DFT results

Task: estimate the DFT (r2SCAN) result for CaCoGe2 (space group Cmcm).
Answer: G-modulus 31.4 GPa, Young modulus 84.3 GPa, lateral contraction ratio ν 0.34, ρ_calc 5.59 g cm⁻³, bulk modulus B 88.3 GPa and universal anisotropy factor AU 0.71

Task: estimate the DFT (r2SCAN) result for MgNi4Ga3 (space group R-3m).
Answer: G-modulus 56 GPa and Young modulus 150 GPa

Q: What does DFT (r2SCAN) give for MgZnSi (space group P63/mmc)?
A: The G-modulus is 32.2 GPa and the Young modulus is 83 GPa.

Task: estimate the DFT (r2SCAN) result for HoWC2 (space group Pnma).
Answer: G-modulus 127 GPa and Young modulus 320 GPa

Task: estimate the DFT (r2SCAN) result for Hg2Ta2O7 (space group Fd-3m).
Answer: G-modulus 82.3 GPa, Young modulus 214 GPa, lateral contraction ratio ν 0.30, ρ_calc 10.1 g cm⁻³, bulk modulus B 177 GPa and universal anisotropy factor AU 0.04

Task: estimate the DFT (r2SCAN) result for cubic perovskite BaNbO3 (space group Pm-3m).
Answer: G-modulus 100 GPa and Young modulus 253 GPa

Task: estimate the r²SCAN+rVV10 result for Na6PbBr8 (space group Fm-3m).
Answer: G-modulus 12.0 GPa, Young modulus 30.0 GPa, lateral contraction ratio ν 0.25, ρ_calc 3.92 g cm⁻³, bulk modulus B 20.1 GPa and universal anisotropy factor AU 0.42

Task: estimate the DFT (r2SCAN) result for Tm2NiSn6 (space group Cmmm).
Answer: G-modulus 43.7 GPa, Young modulus 109 GPa, lateral contraction ratio ν 0.25, ρ_calc 8.68 g cm⁻³, bulk modulus B 70.4 GPa and universal anisotropy factor AU 0.21

Q: What does DFT (r2SCAN) give for Sc4Sn3O12 (space group P-1)?
A: The G-modulus is 84 GPa and the Young modulus is 220 GPa.

Q: What does DFT (r2SCAN) give for Mn2RhPd (space group Cmmm)?
A: The G-modulus is 71.0 GPa, the Young modulus is 185 GPa, the lateral contraction ratio ν is 0.30, the ρ_calc is 9.27 g cm⁻³, the bulk modulus B is 153 GPa and the universal anisotropy factor AU is 1.8.

Task: estimate the DFT (r2SCAN) result for rhombohedral EuOF.
Answer: G-modulus 61.3 GPa, Young modulus 159 GPa, lateral contraction ratio ν 0.30, ρ_calc 7.37 g cm⁻³, bulk modulus B 129 GPa and universal anisotropy factor AU 0.27
When EuOF (phase not stated) is measured, the density is 7.37 g/cm³.

Q: What does DFT (r2SCAN) give for Sc2CoPd (space group P4/mmm)?
A: The G-modulus is 55.1 GPa, the Young modulus is 142 GPa, the lateral contraction ratio ν is 0.29, the ρ_calc is 6.33 g cm⁻³, the bulk modulus B is 112 GPa and the universal anisotropy factor AU is 0.01.

Q: What does DFT-PBEsol give for Li4W3O8 (space group R3m)?
A: The G-modulus is 82 GPa and the Young modulus is 205 GPa.

Task: estimate the DFT (r2SCAN) result for SrY2In3 (space group P4/mmm).
Answer: G-modulus 20.7 GPa, Young modulus 54.4 GPa, lateral contraction ratio ν 0.31, ρ_calc 5.90 g cm⁻³, bulk modulus B 47.7 GPa and universal anisotropy factor AU 4.6

Q: What does DFT (r2SCAN) give for Sc6CuSe2 (space group P-62m)?
A: The G-modulus is 47.7 GPa, the Young modulus is 119 GPa, the lateral contraction ratio ν is 0.25, the ρ_calc is 4.56 g cm⁻³, the bulk modulus B is 79.5 GPa and the universal anisotropy factor AU is 0.35.

Q: What does DFT (r2SCAN) give for La2Rh6B (space group Fm-3m)?
A: The G-modulus is 60.6 GPa, the Young modulus is 162 GPa, the lateral contraction ratio ν is 0.33, the ρ_calc is 10.3 g cm⁻³, the bulk modulus B is 164 GPa and the universal anisotropy factor AU is 0.04.